Crystal & Space group & System & Theory & Remark & Result \\
\hline
Cu$_2$CdSnSe$_2$S$_2$ & C2 & F dopant on a Se site (F$_{Se}$) & HSE06 & - & transition level ε(+1/0) measured from the VBM 0.86 eV; transition level ε(+1/0) measured down from the CBM 0.00 eV \\
ZrCuSiAs-type LaZnAsO & P4/nmm & O vacancy & r2SCAN with HSE06 band edges & further charges may be stable & transition level ε(+2/+1) measured from the VBM 0.53 eV; transition level ε(+2/+1) measured down from the CBM 0.78 eV \\
SnB$_4$O$_7$ & Pmn2$_1$ & interstitial H atom (H$_{i}$) & r2SCAN with HSE06 band edges & - & transition level ε(+1/-1) measured from the VBM 3.29 eV; transition level ε(+1/-1) measured down from the CBM 1.50 eV \\
Y3AlO6 & Cmc21 & Mg on Al's site & r2SCAN with HSE06 band edges & further charges may be stable & transition level ε(0/-1) measured from the VBM 1.10 eV; transition level ε(0/-1) measured down from the CBM 4.98 eV \\
InGaZnO$_4$ & P2/m & Li–F complex (Li$_{Zn}$–F$_{i}$), an ordered alloy & PBE0 & Li_Zn–F_i can rearrange into a lower defect & transition level ε(-1/-2) measured from the VBM 1.87 eV \\
SrMgSi & Pnma & Al dopant on a Mg site (Al$_{Mg}$) & DD-RSH-CAM & - & transition level ε(+1/0) measured from the VBM 0.27 eV; transition level ε(+1/0) measured down from the CBM 0.00 eV \\
SrMgGe & Pnma & As dopant on a Ge site (As$_{Ge}$) & HSE06 & further charges may be stable & transition level ε(+1/0) measured from the VBM 0.39 eV; transition level ε(+1/0) measured down from the CBM 0.00 eV \\
YP$_5$ & P2$_1$/m & interstitial H atom (H$_{i}$) & HSE06 & - & transition level ε(+1/0) measured from the VBM 0.67 eV; transition level ε(+1/0) measured down from the CBM 0.04 eV \\
GaTeCl & Pnnm & vacant Ga site (Va$_{Ga}$) & HSE06 & further charges may be stable & transition level ε(+1/0) measured from the VBM 0.70 eV; transition level ε(+1/0) measured down from the CBM 2.33 eV; transition level ε(0/-1) measured from the VBM 1.30 eV; transition level ε(0/-1) measured down from the CBM 1.73 eV; transition level ε(-1/-3) measured from the VBM 2.36 eV; transition level ε(-1/-3) measured down from the CBM 0.67 eV \\
SrSnV$_2$O$_8$ & C2/c & interstitial H atom (H$_{i}$) & HSE06 & - & transition level ε(+1/0) measured from the VBM 3.21 eV; transition level ε(+1/0) measured down from the CBM 1.65 eV \\
HfO2 & Pca21 & Mg on Hf's site next to Ti on Hf's site & r²SCAN & Mg_Hf–Ti_Hf(-4) may not be converged & transition level ε(-3/-4) measured from the VBM 4.71 eV \\
CdGa4Sb4Se & R3m & O on Sb's site, site 3a at 0 0 0.95 & r2SCAN+rVV10 with HSE06 band edges & - & transition level ε(+1/-1) measured from the VBM 0.41 eV; transition level ε(+1/-1) measured down from the CBM 0.39 eV \\
Ag4CdSi2S7 & Cc & S on Cd's site & HSE06 & - & transition level ε(+1/0) measured from the VBM 0.23 eV; transition level ε(+1/0) measured down from the CBM 2.15 eV; transition level ε(0/-1) measured from the VBM 0.87 eV; transition level ε(0/-1) measured down from the CBM 1.51 eV; transition level ε(-1/-2) measured from the VBM 1.32 eV; transition level ε(-1/-2) measured down from the CBM 1.06 eV \\
a-ScO (atomic ratio Sc:O = 40:60) & - & Cl dopant on an O site (Cl$_{O}$), mean over sites & HSE06 & this method failed its lab check; a learned potential made the glass; the carrier often lies away from the defect & transition level ε(+1/0) measured from the VBM 4.80 eV; transition level ε(+1/0) measured down from the CBM 0.68 eV; transition level ε(0/-1) measured from the VBM 4.98 eV; transition level ε(0/-1) measured down from the CBM 0.51 eV; transition level ε(+1/-1) measured from the VBM 4.89 eV; transition level ε(+1/-1) measured down from the CBM 0.59 eV \\
rutile GeO$_2$ & P4$_2$/mnm & N–N complex (N$_{O}$–N$_{O}$) & PBE0 & - & transition level ε(+3/+2) measured from the VBM 1.38 eV; transition level ε(+2/0) measured from the VBM 1.84 eV; transition level ε(0/-1) measured from the VBM 2.55 eV; transition level ε(-1/-2) measured from the VBM 2.92 eV \\
CdZn$_4$Te$_4$S & Imm2 & vacant Zn site (Va$_{Zn}$), site 4d at 0 0.2 0.05 & r2SCAN+rVV10 with HSE06 band edges & further charges may be stable & transition level ε(+2/0) measured from the VBM 0.03 eV; transition level ε(+2/0) measured down from the CBM 1.98 eV; transition level ε(0/-1) measured from the VBM 0.20 eV; transition level ε(0/-1) measured down from the CBM 1.81 eV; transition level ε(-1/-2) measured from the VBM 0.50 eV; transition level ε(-1/-2) measured down from the CBM 1.51 eV \\
MgSn(BO3)2 & R-3 & F on O's site & HSE06 & further charges may be stable & transition level ε(+1/-1) measured from the VBM 4.60 eV; transition level ε(+1/-1) measured down from the CBM 1.24 eV \\
Mg2GaPN4 & Pmn21 & C on N's site, site 4b at 0.22 0.81 0.09 & HSE06 & - & transition level ε(0/-1) measured from the VBM 1.71 eV; transition level ε(0/-1) measured down from the CBM 2.33 eV \\
HfZrO4 & P21 & interstitial O & HSE06 & - & transition level ε(+2/0) measured from the VBM 0.94 eV; transition level ε(+2/0) measured down from the CBM 4.79 eV; transition level ε(0/-2) measured from the VBM 2.34 eV; transition level ε(0/-2) measured down from the CBM 3.40 eV \\
Te$_2$O$_3$F$_2$ & P$\bar{1}$ & Te self-interstitial (Te$_{i}$) & HSE06 & - & transition level ε(-3/-4) measured from the VBM 3.99 eV; transition level ε(-3/-4) measured down from the CBM 0.67 eV \\
β-Ga2O3 & C2/m & Cl on O's site next to S on O's site & PBE0 & - & transition level ε(+3/+1) measured from the VBM 1.72 eV \\
Ba$_2$Si$_5$N$_8$ & Pmn2$_1$ & interstitial H atom (H$_{i}$) & HSE06 & - & transition level ε(+1/-1) measured from the VBM 2.61 eV; transition level ε(+1/-1) measured down from the CBM 1.52 eV \\
AgCuAl$_2$Te$_4$ & I$\bar{4}$2m & Al on the Cu site (Al$_{Cu}$) & HSE06 & - & transition level ε(+2/0) measured from the VBM 1.07 eV; transition level ε(+2/0) measured down from the CBM 0.42 eV \\
K$_3$Na$_2$SnP$_3$ & Cmce & Ni dopant on a Sn site (Ni$_{Sn}$) & r2SCAN+rVV10 with HSE06 band edges & - & transition level ε(+2/+1) measured from the VBM 0.36 eV; transition level ε(+2/+1) measured down from the CBM 1.46 eV; transition level ε(+1/0) measured from the VBM 0.64 eV; transition level ε(+1/0) measured down from the CBM 1.18 eV; transition level ε(0/-1) measured from the VBM 0.95 eV; transition level ε(0/-1) measured down from the CBM 0.88 eV \\
rutile SnO$_2$ & - & Nb–vacancy complex (Nb$_{Sn}$–Va$_{Sn}$) & PBE0 & the host may rearrange around Nb_Sn–v_Sn(0); Nb_Sn–v_Sn can rearrange into a lower defect & transition level ε(0/-2) measured from the VBM 2.30 eV \\
BaPd2S4 & P21/m & Cl on S's site, site 2e at 0.8 0.25 0.51 & r2SCAN with HSE06 band edges & - & transition level ε(+1/0) measured from the VBM 0.74 eV; transition level ε(+1/0) measured down from the CBM 1.04 eV; transition level ε(0/-1) measured from the VBM 1.27 eV; transition level ε(0/-1) measured down from the CBM 0.51 eV \\
CuZn$_2$InSe$_4$ & I$\bar{4}$2m & In on the Zn site (In$_{Zn}$) & HSE06 & - & transition level ε(+1/0) measured from the VBM 1.42 eV; transition level ε(+1/0) measured down from the CBM 0.01 eV \\
pseudowollastonite-type BaGeO$_3$ & - & Cl dopant on an O site (Cl$_{O}$), site 8f at 0.22 0.41 0.39 & HSE06 & - & transition level ε(+1/-1) measured from the VBM 3.35 eV; transition level ε(+1/-1) measured down from the CBM 2.07 eV \\
zinc-blende GaAs & F-43m & Ru on Ga's site & DD-RSH-CAM & - & transition level ε(+1/0) measured from the VBM 0.59 eV; transition level ε(+1/0) measured down from the CBM 0.94 eV; transition level ε(0/-1) measured from the VBM 1.21 eV; transition level ε(0/-1) measured down from the CBM 0.32 eV \\
Ca$_5$(BO$_3$)$_3$F & Cm & vacant Ca site (Va$_{Ca}$), site 4b at 0.11 0.38 0.29 & r2SCAN with HSE06 band edges & - & transition level ε(-1/-2) measured from the VBM 1.93 eV; transition level ε(-1/-2) measured down from the CBM 4.11 eV \\
AgCu$_2$NbSe$_4$ & P$\bar{4}$2m & vanadium dopant on a Nb site & r2SCAN+rVV10 with HSE06 band edges & - & transition level ε(0/-1) measured from the VBM 1.68 eV; transition level ε(0/-1) measured down from the CBM 0.34 eV \\
Cu$_2$CdSiSeS$_3$ & Cm & Li dopant on a Cd site (Li$_{Cd}$) & r2SCAN with HSE06 band edges & - & transition level ε(0/-1) measured from the VBM 0.12 eV; transition level ε(0/-1) measured down from the CBM 1.97 eV \\